Calculated properties

ZrSn2S4Se2 (space group C2/m, monoclinic), (001) in-plane biaxial strain of +3% | r2SCAN0 | calculated minimum vertical band gap: 1.919 eV
BaMgZnGa2 (space group I-4m2, tetragonal) | r2SCAN | second-order elastic constant C11: 91.2 GPa | second-order elastic constant C12: 19.2 GPa | second-order elastic constant C13: 30.2 GPa | second-order elastic constant C33: 77.7 GPa | second-order elastic constant C44: 40.4 GPa | second-order elastic constant C66: 29.2 GPa
Ca2LaRuO6(1 1 -1) surface (space group Pc, monoclinic) | r2SCAN (remark: may be polar) | surface formation energy: 1.30 J/m2
Ba2TiSnO6 (space group Fm-3m, cubic), F_{O} | r2SCAN with HSE06 band edges (remark: further charges may be stable) | emission linewidth at room temperature for hole capture by the 0 charge state: 0.65 eV
InBr3 (space group R-3, rhombohedral), V_{Br} | r2SCAN+rVV10 with HSE06 band edges | (1+/1-) CTL above the VBM: 2.76 eV | (1+/1-) CTL below the CBM: 1.05 eV
Pb4Zr3TiO12(0 1 0) surface (space group Pm, monoclinic) | r2SCAN+rVV10 (remark: from the mean of two faces 1.9 eV apart) | semilocal electron affinity χ = E_vac − EC: 2.94 eV | depth of the valence band maximum below the vacuum level in semilocal DFT: 6.18 eV
FrPt2Te3 (space group R-3m, rhombohedral) | r2SCAN+rVV10 | distance to the convex hull: 0.0 meV/atom | theoretical density: 8.30 g cm⁻³ | E_form (SOC): -0.631 eV/atom
ErPdIn (space group P-62m, hexagonal) | r2SCAN | shear modulus: 32.2 GPa | Young's modulus: 87.2 GPa | transverse contraction ratio: 0.35 | theoretical density: 10.2 g cm⁻³ | bulk modulus −V(∂P/∂V): 98.7 GPa | universal anisotropic index: 0.62
NaIO3 (space group Pnma) | r2SCAN | sodium electric field gradient (Vzz): 0.65 ×10²¹ V/m² | asymmetry parameter of the electric field gradient at Na: 0.45 | absolute value of the nuclear quadrupole coupling constant of sodium: 1.63 MHz | highest NQR transition frequency for Na: 0.842 MHz | iodine electric field gradient (Vzz): -54.0 ×10²¹ V/m² | asymmetry parameter of the electric field gradient at I: 0.07
Sr7Os4O19(0 1 0) surface (space group C2/m, monoclinic), half a plane of O termination above Sr7Os4O7, 12 O and Sr7Os4O7 | r2SCAN | magnetization integrated within the sphere around each topmost Os atom: 0.50 μ_B
tetragonal Ga2AsP(100) [zincblende (110)] with a cubic GaAs(110) overlayer, coincidence cell 3 | r2SCAN+rVV10 | work of separation: 1.02 J/m2 | min. cross-interface atomic distance: 2.36 Å | potential energy step across the interfacial dipole layer: -0.09 eV
Nb2Cr3Mn (space group P6_3/mmc, hexagonal) | r2SCAN | formation enthalpy: 0.12 eV/atom
La2InGaO6 (space group P2_1/c, monoclinic) | r2SCAN | absolute value of the nuclear quadrupole coupling constant of indium: 23.8 MHz | highest NQR transition frequency for In: 3.66 MHz | gallium electric field gradient (Vzz): -0.93 ×10²¹ V/m² | asymmetry parameter of the electric field gradient at Ga: 0.45 | absolute value of the nuclear quadrupole coupling constant of gallium: 3.84 MHz | highest NQR transition frequency for Ga: 1.98 MHz
I-4 Cu2ZnSnS4(100) on Cmc21 Bi2GeO5(100) | r2SCAN+rVV10 | smallest cross-interface atomic separation: 1.95 Å
Ba3Au2In (space group P4/mmm, tetragonal) | r2SCAN | unscreened plasma energy of the conduction electrons: 3.92 eV | minimum unscreened ħω_p over polarizations: 3.36 eV | lowest bulk plasmon energy: 8.66 eV | −ε1/ε2 at 633 nm: 0.49 | solar absorptance αs (opaque): 41 % | VLT (10 nm film): 45 %
FeZr2S4 (space group Cm) | r2SCAN | shear modulus: 35.4 GPa | Young's modulus: 90.7 GPa | transverse contraction ratio: 0.28 | theoretical density: 4.36 g cm⁻³ | bulk modulus −V(∂P/∂V): 68.8 GPa | universal anisotropic index: 1.5
K3CrS4 (space group Fmm2, orthorhombic) | r2SCAN+rVV10 | fractional change in magnetic moment per fractional change in volume: 0.18 | bulk modulus −V(∂P/∂V): 22.6 GPa
ZnWN2 (space group P63mc), at 300 K | r2SCAN | median group speed of heat-carrying modes in the direction of poorest heat conduction: 3.3 km/s | median lifetime of phonons carrying heat along the worst-conducting direction: 26 ps
PuCoC2 (space group Amm2, orthorhombic) | r2SCAN | second-order elastic constant C44: 146 GPa | second-order elastic constant C55: 80.9 GPa | second-order elastic constant C66: 90.8 GPa
YNi2GeP (space group I4mm, tetragonal) | PET-OMat-S (machine-learned potential) | C44: 77.32 GPa | νH: 0.294 | longitudinal wave speed cL in a polycrystal: 5.530 km/s | polycrystalline shear wave velocity: 2.988 km/s | elastic Debye temperature θD: 401.8 K
glassy tantalum hafnium titanium zirconium oxide (Hf/(Ta+Hf+Ti+Zr) = 0.31, Ti/(Ta+Hf+Ti+Zr) = 0.21, Zr/(Ta+Hf+Ti+Zr) = 0.09) | r2SCAN (remark: a learned potential made the glass) | εs: 20.645
Cu2Mg3(AsO4)3 (space group C2/c, monoclinic) | r2SCAN+U | distance to the convex hull: 0.0 meV/atom | theoretical density: 4.32 g cm⁻³
AgCd2GaS4(1 0 0) surface (space group I-42m, tetragonal), 8.6-Å-thick slab | r2SCAN | surface formation energy: 0.70 J/m2
LiNbO2 (space group R3m, rhombohedral) | r2SCAN | calculated direct gap Eg^dir: 1.88 eV